Computed values

MS-PBEl gives Fe2NiAlC (P4/mmm) a density of states within about 0.2 eV of the Fermi level of 0.424 states/eV per atom, a spin polarisation near the Fermi level of -10.13 % and a largest spin moment on one atom of 1.076 μB.
SCAN+rVV10 predicts that L12 Pt3In (Pm-3m) (under uniaxial strain of +2.25% in the [111] direction, other dimensions fixed) has a density of states within about 0.2 eV of the Fermi level of 0.674 states/eV per atom, a mean Fermi velocity of 4.104 10⁵ m/s, an energy relative to the unstrained cell of 7.741 meV/atom and a uniaxial stress, positive in tension of 7.373 GPa.
vdW-DF-cx gives Ti2MnIr2CuGa2 (P-4m2) a density of states within about 0.2 eV of the Fermi level of 0.314 states/eV per atom.
r2SCAN meta-GGA predicts that a (101)-oriented film of SrNi4Sn2 (around 8 angstroms thick, outermost nickel swapped out for copper) has a density of states within about 0.2 eV of the Fermi level of 0.601 states/eV per atom.
r²SCAN-L predicts that VPt (P4/mmm) (+2% uniaxial strain along [001], other dimensions held) has a density of states within about 0.2 eV of the Fermi level of 0.740 states/eV per atom, a mean Fermi velocity of 4.367 10⁵ m/s, an energy relative to the unstrained cell of 6.965 meV/atom and a uniaxial stress, positive in tension of 8.002 GPa.
DFT-LDA predicts that BaY3 (P4/mmm) has a density of states within about 0.2 eV of the Fermi level of 1.842 states/eV per atom and a mean Fermi velocity of 2.297 10⁵ m/s.
HISS gives the (1 1 0) face of CeSb (Fm-3m) (11.1 Å thin film) a density of states within about 0.2 eV of the Fermi level of 0.200 states/eV per atom, a spin polarisation near the Fermi level of 15.06 % and a largest spin moment on one atom of 1.009 μB.
HSE06 hybrid DFT gives Ba2PtSi (Amm2) a density of states within about 0.2 eV of the Fermi level of 0.372 states/eV per atom.
DFT-LDA gives VMnFeIn (F-43m) a density of states within about 0.2 eV of the Fermi level of 0.748 states/eV per atom, a mean Fermi velocity of 1.827 10⁵ m/s, a spin polarisation near the Fermi level of -72.79 % and a largest spin moment on one atom of 0.744 μB.
DFT (PBEsol) gives Rb2HgF6 (Fm-3m) (uniaxial strain ∥ [001]: +1.6%) (remark: doubtful: the average over energy may be far from the value at the Fermi level itself, and can even change the other way) a density of states within about 0.2 eV of the Fermi level of 0.969 states/eV per atom.
HSEsol predicts that YPd5Se (P4/mmm) has a density of states within about 0.2 eV of the Fermi level of 0.355 states/eV per atom.
optB86b-vdW predicts that ScMg2 (Cmcm) has a density of states within about 0.2 eV of the Fermi level of 0.795 states/eV per atom.
rSCAN predicts that PbCdSn2Sb4 (I-4) has a density of states within about 0.2 eV of the Fermi level of 0.317 states/eV per atom.
AM05 gives Ni2Se3 (R-3c) a density of states within about 0.2 eV of the Fermi level of 0.590 states/eV per atom.
PBEsol+SOC predicts that ordered Sn0.4Si0.1Ge0.5 (R3m) (at 2 GPa) has a density of states within about 0.2 eV of the Fermi level of 0.115 states/eV per atom.
HSE06 hybrid DFT predicts that NiRh7Pd2 (C2) (under biaxial strain of +0.8% in the (001) plane) has a density of states within about 0.2 eV of the Fermi level of 0.564 states/eV per atom, a spin polarisation near the Fermi level of -55.68 % and a largest spin moment on one atom of 1.454 μB.
r2SCAN meta-GGA predicts that Pt2ZnGe2 (P-3m1) (at 8 GPa) has a density of states within about 0.2 eV of the Fermi level of 0.369 states/eV per atom, an elastic constant C11 of 134.4 GPa, an elastic constant C12 of 246.8 GPa, an elastic constant C13 of 157.7 GPa, an elastic constant C33 of 238.1 GPa and an elastic constant C44 of 36.52 GPa.
HSE06 hybrid DFT predicts that Pb2Ge3 (R-3m) has a density of states within about 0.2 eV of the Fermi level of 0.249 states/eV per atom.
DFT (PBEsol) predicts that MoCoRh5Pb (Pmmm) (lattice fixed to that of MoCoRh5Ga) has a density of states within about 0.2 eV of the Fermi level of 0.696 states/eV per atom.
HLE17 gives ZrTiFe2Ir2In2 (P-4m2) (lattice fixed to that of ZrTiFe2Ir2Al2) a density of states within about 0.2 eV of the Fermi level of 0.177 states/eV per atom.
HSE06 hybrid DFT predicts that Ag2TcBr6 (R-3) (remark: doubtful: the cells may be in different spin or electronic states, so their differences needn't come from the stated change) has a density of states within about 0.2 eV of the Fermi level of 0.623 states/eV per atom.
SG4 gives Hf2ZrRh (P4/mmm) (+1.6% uniaxial strain along [110], other dimensions held) a density of states within about 0.2 eV of the Fermi level of 0.928 states/eV per atom, a mean Fermi velocity of 3.480 10⁵ m/s, an energy relative to the unstrained cell of 3.084 meV/atom and a uniaxial stress, positive in tension of 3.292 GPa.
HSE06 hybrid DFT gives Zr3WSi2 (Fmm2) a density of states within about 0.2 eV of the Fermi level of 0.496 states/eV per atom, a shear modulus (Hill average) of 118.6 GPa, a Young's modulus (Hill average) of 287.3 GPa, a Poisson's ratio (Hill average) of 0.211, a longitudinal speed of sound in a polycrystal of 6.338 km/s and a transverse speed of sound in a polycrystal of 3.835 km/s.
DFT (PBEsol) gives MgAg2Al2 (C2/m) (under biaxial strain of +2.4% in the (001) plane) a density of states within about 0.2 eV of the Fermi level of 0.239 states/eV per atom and a mean in-plane stress, positive in tension of 2.165 GPa.